Computed values

DFT (r2SCAN) run on KYbP2O7·2H2O (P2_1/c) finished: 1s-projected electron count per H site in the occupied bands = 0.4, barycentre of the filled part of the H 1s band referenced to the valence band edge Ev = -6.87 eV, 3p-projected electron count per P site in the occupied bands = 1.1, barycentre of the filled part of the P 3p band referenced to the valence band edge Ev = -5.11 eV, 2p-projected electron count per O site in the occupied bands = 5.0, barycentre of the filled part of the O 2p band referenced to the valence band edge Ev = -2.95 eV
r2SCAN+rVV10 run on In2GeTe4 (I-42m) finished: 5s-projected electron count per In site in the occupied bands = 1.1, mean energy of the filled indium 5s states measured from the Fermi level = -6.91 eV, 5p-projected electron count per In site in the occupied bands = 1.7, 4s-projected electron count per Ge site in the occupied bands = 1.9, mean energy of the filled germanium 4s states measured from the Fermi level = -7.54 eV, 4p-projected electron count per Ge site in the occupied bands = 2.1
r2SCAN+rVV10 run on Cs2SbTl2 (C2/c) finished: 5p-projected electron count per Cs site in the occupied bands = 5.9, mean energy of the filled cesium 5p states measured from the Fermi level = -10.26 eV, 6s-projected electron count per Tl site in the occupied bands = 1.7, mean energy of the filled thallium 6s states measured from the Fermi level = -6.12 eV, 6p-projected electron count per Tl site in the occupied bands = 1.8, 5s-projected electron count per Sb site in the occupied bands = 1.6
r2SCAN+U run on Cl6In2NpRb (R3) finished: 4p-projected electron count per Rb site in the occupied bands = 6.0, barycentre of the filled part of the Rb 4p band referenced to the valence band edge Ev = -10.46 eV, 5s-projected electron count per In site in the occupied bands = 1.9, barycentre of the filled part of the In 5s band referenced to the valence band edge Ev = -2.56 eV, 5p-projected electron count per In site in the occupied bands = 0.7, 6d-projected electron count per Np site in the occupied bands = 1.6